HSE06 gives monoclinic Ce₂Ta₂O₇Cl₂ (C2/m) a sizes of the largest moments within atomic spheres (Ce) of 0.95 μB. PBEsol predicts that tetragonal K₂MoOBr₅ (I4mm) (remark: without LO-TO splitting) has a top optical phonon of 957 cm⁻¹. RPBE gives tetragonal ScPt₅Si(001) (P4/mmm) an adsorption energy of CO by RPBE of -1.05 eV. r2SCAN gives Cs2Ca(TeO3)2 (R-3m) an electron density of states mass of 6.9 m_e, an effective density of conduction states at 300 K of 4.5e+20 per cm³, a distance to the next conduction band of 0.26 eV, a hole mass of 4.6 m_e, a hole density of states mass of 10 m_e and an effective density of valence states at 300 K of 8.4e+20 per cm³. r2SCAN gives tetragonal YScIn₂ (P4/mmm) an absorption of a small sphere in water (400 to 700 nm) of 15 μm²/μm³ and an absorption of a small sphere in water (700 to 1350 nm) of 7.1 μm²/μm³. PBEsol predicts that monoclinic Ge₂Sn₂SeSTe₂ (Pm) has an energy of formation of -0.3 eV per atom. HSE06 gives a neutral I interstitial in CsGeO6I (P312) (27-atom cell) a calculated widest gap near the Fermi level of 2.419 eV and a calculated gap between filled and empty levels of 0.000 eV. HSE06 predicts that monoclinic sodium tellurate(IV) (P2₁/c) has a net moment of 0.0 μB per atom. r2SCAN gives tetragonal Ca₂LaY(110) (P4mm) (5.3 Å film) a surface energy of 0.7 J/m². r2SCAN predicts that Ni5ZnGa4 (P4/mmm) has a shear modulus of 46.8 GPa, a Young's modulus of 129 GPa, a Poisson ratio of 0.38, a density of 8.93 g/cm³, a hydrostatic bulk modulus of 175 GPa and a universal anisotropy index of 7.8. HSE06 predicts that chlorine substituting for oxygen (ClO) in cristobalite-type boron arsenate has a transition level above valence band (+1/-1) of 4.29 eV and a transition level below conduction band (+1/-1) of 2.57 eV. HSE06 gives monoclinic HfVO₄ (P2/c) a calculated band gap of 2.8 eV.